First-principles data

r²SCAN predicts that Ru12Sc2Si7 (No. 174) has an unscreened intraband plasma energy of 2.00 eV, a minimum unscreened plasma energy over polarizations of 1.22 eV, a lowest plasmon energy of 21.73 eV, a fraction of incident sunlight absorbed by an opaque specimen of 39 %, a VLT (10 nm film) of 19 % and a spectral width of the hyperbolic regime of 0.00 eV.

HSE06 predicts that RbHg2FeF8 (P-1) has a calculated Eg of 3.9 eV.

HSE06 predicts that C26H20B2Br2N4O4 (No. 2) has a calculated Eg of 1.9 eV.

r²SCAN predicts that Al2CoMn (No. 139) has a maximum integrated spin magnetization within an atomic sphere of 3.12 Bohr magnetons.

HSE06 gives an Al–Ta defect pair (Al_Hf–Ta_Hf) in ordered Hf0.5Zr0.5O2 (No. 7) (an ordered alloy) a metastable charge-state transition level (-2/-3) referenced to the VBM of 5.29 eV and a metastable charge-state transition level (-2/-3) under the CBM of 0.29 eV.

HSE06 predicts that K3Cd2SbO6 (C2/m) has a calculated smallest direct gap of 3.50 eV, a calculated electronic band gap Eg with SOC included of 3.33 eV and a calculated direct gap Eg,dir with spin-orbit coupling included of 3.50 eV.

r²SCAN gives Cs3YTa2O8 (P-3m1) a mh (∥ ab) of 4.9 mₑ and a hole eff. mass (c direction) of 3.8 mₑ.

r²SCAN gives ZrTaC2 (P63/mmc) a B0 of 281 GPa.

PBEsol predicts that HfTiMoC3 (R-3m) has a ΔEf of -0.7 eV/atom.

r2SCAN+U predicts that 6H-perovskite CoBa3Sb2O9 (at 600 K) has an upper cut-off frequency enclosing 50% of the integrated spectral thermal conductivity κ(ω) of 80 cm-1 and an upper cut-off frequency enclosing 90% of the integrated spectral thermal conductivity κ(ω) of 402 cm-1.

r²SCAN gives Cd2TlNaO4 (No. 139) a Tl 6s PDOS per atom integrated over occupied states of 0.9, a band center ε_6s − E_VBM of occupied Tl states of -5.31 eV, a Tl 6p PDOS per atom integrated over occupied states of 0.8, a band center ε_6p − E_VBM of occupied Tl states of -3.08 eV, a Cd 4d PDOS per atom integrated over occupied states of 9.9 and a band center ε_4d − E_VBM of occupied Cd states of -6.92 eV.

r²SCAN predicts that a Te–Te defect pair (Te_Sb–Te_Sb) in GaSb-I has a binding energy Eb (positive means attraction) for (Te_Sb-Te_Sb)⁺² from Te_Sb⁺¹ + Te_Sb⁺¹ of -0.21 eV.

r2SCAN+U+rVV10 gives FeRbCl4 (No. 62) an effective hole mass parallel to b of 0.82 mₑ and a hole effective mass along the a axis of 8.6 mₑ.

PBEsol gives the (110) face of SnRh2 (No. 62) (6.7 Å film) a work function φ of 4.6 eV.

r2SCAN+rVV10 gives an I-4 Ti3Ge (110)/R-3m CdCN2 (01-12) junction a shortest nearest-neighbour distance across the interface of 2.01 Å and a dipole potential step across the interface of 0.08 eV.

r²SCAN predicts that HfTiO4 (P-1) has a thermal expansion coefficient along the a axis at 300 K of -3.1 ppm/°C, a b-axis CTE at 300 K of 4.1 ppm/°C and a c-axis CTE at 300 K of 11.6 ppm/°C.

r2SCAN+rVV10 gives NpAg2Rb3Br9 (No. 164) an E(VB) − E(VB−1) in the spin channel of the valence-band maximum of 0.00 eV.

r²SCAN predicts that Co21B6Sb2 (No. 225) has a net magnetization of 0.9 μB per atom.

r²SCAN gives Mg5OSe4 (No. 119) a lowest zone-center optical phonon frequency (negative if imaginary) of 51.09 cm-1.

r2SCAN+U predicts that KVP2O7 (P21/c) has a magnetisation μ0M of 0.16 T.

r²SCAN gives PtNiCaGe2 (No. 119) a Ge 4p PDOS per atom integrated over occupied states of 3.2 and an occupied Ge 4p band center relative to the Fermi level of -3.73 eV.

r²SCAN predicts that LaBi7Sc8O24 (R3) has a net magnetization of 0.0 μB per atom.

r2SCAN+D3(BJ) gives alpha-KrF2 (at 4 GPa) a calculated Eg of 3.3 eV.

DD-r2SCANH+SOC gives GaSbO4 (No. 13) a calculated minimum direct band gap of 4.593 eV.

PBEsol predicts that full-Heusler SnZrCo2 has a density of 9.12 g/cc, an E_hull (compound itself excluded from the hull) of 11 meV per atom and a DOS at EF of 0.23 per eV per atom. As measured, it has a density of 8.99 g/cm³ (AlCu2Mn type, X-ray density).

r2SCAN+rVV10 gives Rb4IBr3 (I4/mmm) an electron effective mass of 0.38 mₑ.

PBEsol+DMFT gives Co4N (Pm-3m) (+3% biaxial strain in the (111) plane, other dimensions held) a max. long-lived d moment (PM state) of 1.798 Bohr magnetons and an instantaneous d-shell moment (maximum over sites) of 1.949 Bohr magnetons.

r2SCAN and PBEsol+U gives orthorhombic MnSb2S4 an ion-clamped dielectric constant of 11.2, a lattice contribution to the permittivity ε_latt of 21.6, a refractive index of 3.35, a refractive index anisotropy (Δn) of 0.707, a reflectance in the transparent region below the gap of 0.292 and an electronic polarisability of 29.9 Å³ per formula unit.

r2SCAN+rVV10 gives Ce2Tl3NaS6 (No. 12) an average volume per atom of 26 Å³ per atom.

optB86b-vdW gives Zr2ZnGa (P4/mmm) a calculated Eg of 0.0 eV.

r²SCAN predicts that Ag2Zn2Mo3O12 (P1) has a valence-band separation Ev1 − Ev2 of 0.09 eV.

r²SCAN gives Np2PaO6 (No. 71) a net magnetization of 0.0 μB per atom.